Simulation summary

tetragonal OsGaO₄ [I4₁md, No. 109] by HSE06 → calculated E_g (direct) 1.31 eV
In3CrO6 [R-3] by HSE06 → calculated E_g (direct) 3.03 eV
orthorhombic In₂SrS₄ [Cccm, No. 66] by HSE06 → calculated E_g (direct) 3.31 eV, calculated SOC-corrected band gap 3.26 eV
monoclinic Rb₂GeCl₂F₄ [C2/m, No. 12] by HSE06 → calculated E_g (direct) 6.31 eV, calculated SOC-corrected band gap 6.17 eV
Ba3Bi2Se6 [C2/m] by HSE06 → calculated E_g (direct) 1.66 eV, calculated SOC-corrected band gap 1.12 eV
monoclinic Zn₂Sr₃P₄ [C2/m, No. 12] by HSE06 → calculated E_g (direct) 0.30 eV, calculated SOC-corrected band gap 0.25 eV, calculated lowest direct bandgap including spin-orbit interaction 0.29 eV
inverse spinel TiMg₂O₄ [Imma, No. 74] by HSE06 → calculated E_g (direct) 4.40 eV
hexagonal MoSi₂ [P6₂22, No. 180] by r2SCANh → calculated E_g (direct) 0.61 eV, ρ 6.37 g cm⁻³, energy relative to competing phases 26 meV per atom [measured: MoSi2 (I4/mmm): density = 6.2 g/cm³ (pore-free)]
tetragonal Al₂Ca₃O₆ [I4/mmm, No. 139] by HSE06 → calculated E_g (direct) 4.41 eV, ρ 3.55 g cm⁻³, energy relative to competing phases 54 meV per atom [measured: Al2Ca3O6 (cubic, Pa-3): density = 3.04 g/cm³ (298 K)]
orthorhombic HgBr₂·H₂O [Cmc2₁, No. 36] by r2SCAN+rVV10 → calculated E_g (direct) 2.45 eV, calculated SOC-corrected band gap 2.35 eV
tetragonal ZnHgTe₂ [I-42d, No. 122] by GW (G0W0 from r2SCAN) → calculated E_g (direct) 1.11 eV, quasi-particle pole strength at the valence band top 0.75, QP renormalization factor Z_CBM 0.77, calculated SOC-corrected band gap 0.86 eV, calculated lowest direct bandgap including spin-orbit interaction 0.86 eV
rhombohedral Np₃TlRb₃S₈ [R-3m, No. 166] by HSE06 → calculated E_g (direct) 0.88 eV